Computed values

1. intermetallic CaPd (Pnma): DFT (r2SCAN) E_f -0.67 eV per atom
2. RbLi2ScSb2 (P-3m1): r²SCAN+rVV10 E_f -0.82 eV per atom
3. ZnMn4N3 (P63/mmc): DFT (r2SCAN) E_f -0.48 eV per atom
4. Sc3C2 (R-3m): DFT-PBEsol E_f -0.49 eV per atom
5. Cs1 F6 P1 Rb2 (R3): DFT (r2SCAN) E_f -2.65 eV per atom
6. titanium tin oxide (Ti3SnO7) (P2_1/m): DFT (r2SCAN) E_f -2.94 eV per atom
7. intermetallic ErPd2In (Fm-3m): r²SCAN+rVV10 E_f -0.92 eV per atom
8. strontium palladium germanide (Sr5Pd2Ge) (I4/mcm): DFT (r2SCAN) E_f -0.55 eV per atom
9. Mo1 Pt2 Se5 Te1 (P3m1): DFT-PBEsol (remark: doubtful: it includes the strain energy of another functional's geometry) E_f -0.28 eV per atom
10. intermetallic TiNi5Ga2 (I4/mmm): DFT (r2SCAN) E_f -0.40 eV per atom
11. Pt2 S2 Se4 Sn1 (P3m1): HSE06+D3(BJ) (remark: doubtful: it includes the strain energy of another functional's geometry) E_f -0.46 eV per atom
12. Al1 C3 N1 Si3 (R3m): hybrid DFT (HSE06) E_f -0.55 eV per atom
13. B2 O10 Pb4 S1 (P2_1/c): PBE+D3 E_f -1.70 eV per atom
14. TlAgTiBr6 (P312): r²SCAN+rVV10 E_f -1.01 eV per atom
15. B1 Mn1 O3 (R-3c): RPA@r²SCAN (remark: doubtful: it includes the strain energy of another functional's geometry) E_f -2.27 eV per atom
16. ordered CdS0.25Se0.75 (Pmn2_1): hybrid DFT (HSE06) E_f -0.77 eV per atom
17. Y2Zn3Si (Pmm2): DFT (r2SCAN) E_f -0.56 eV per atom
18. AgIO3 (Pca21): r²SCAN0 E_f -0.26 eV per atom [experiment: formation enthalpy = -40.9 kcal/mol (298 K)]
19. B2 Co2 N3 Y3 (I4/mmm): DFT (r2SCAN) E_f -1.31 eV per atom
20. zinc scandium zirconium nitride (ZnSc2ZrN4) (I-4): RPA@r²SCAN E_f -1.29 eV per atom
21. ordered Na0.75Li0.25PoSeS (C222): PET-MAD-S 1.6 (machine-learned potential) E_f -0.60 eV per atom
22. intermetallic Hf2Au (I4/mmm): AM05 E_f -0.44 eV per atom
23. intermetallic Ni2AuAl4 (R-3m): DFT (r2SCAN) E_f -0.39 eV per atom
24. CaY2S3O (Cm): hybrid DFT (HSE06) E_f -2.61 eV per atom